Within PET-OMat-S (machine-learned potential), Pt$_6$Mg$_2$B in Fm$\bar{3}$m is found to have a unit-cell volume of 539.3 Å³ and a number of atoms in the cell of 36.

Pd$_2$Pt$_3$Rh in P4/mmm was studied in r²SCAN, where its cell volume equals 89.52 Å³ and its number of formula units Z equals 1.

Within WC, 3C-silicon carbide in F$\bar{4}$3m is found to have a volume of the conventional unit cell (Z = 4) of 83.20 Å³.

Zn2GaMg in C2/m was studied in r²SCAN, where its unit-cell volume (Z = 2) equals 132.3 Å³.

Within r²SCAN, Ta$_3$NaO$_8$ in Ibam is found to have a conventional cell volume (Z = 4) of 529.9 Å³.

ErS$_2$ in P4/nmm was studied in r²SCAN, where its cell volume V (Z = 2) equals 115.0 Å³ and its volume per atom equals 19.17 Å³.

Within HSE, AlIn$_3$As$_3$Sb in R3m is found to have a cell volume (hexagonal axes) of 687.0 Å³ and a number of atoms in the cell of 24.

Within HSEsol, Cd$_3$MgSeTe$_3$ in P3m1 is found to have a volume of the unit cell of 257.4 Å³ and a number of atoms in the cell of 8.